We ran r2SCAN+U on rhombohedral VCaO2 (R-3m, No. 166) and found that its net moment is 0.00 μB/formula unit.
We ran r2SCAN on orthorhombic Mn2C (Pnnm, No. 58) and found that its magnetic moment per formula unit is 5.30 μB.
We ran r2SCAN on orthorhombic Fe2Sc7Te2 (Imm2, No. 44) and found that its net moment is 1.25 μB/formula unit.
We ran PBE+D3 on tetragonal Mn2BaP2 (I4/mmm, No. 139) and found that its magnetic moment per formula unit is 2.85 μB.
When Pd5GeSb (P4/mmm) is calculated with r2SCAN+rVV10, the net magnetic moment is 0.00 μB per formula unit.
When rhombohedral FeY2BiO6 (R3, No. 146) is calculated with LDA (remark: not the ground state), the net magnetic moment is 5.0 μB per formula unit.
We ran r2SCAN on orthorhombic CrNdB4 (Cmmm, No. 65) (remark: 4f moments left out) and found that its total spin moment per formula unit is 0.00 μB.
We ran revPBE on orthopyroxene-type MnGeO3 (remark: in its own antiferromagnetic order) and found that its net magnetic moment is 0.00 μB per formula unit.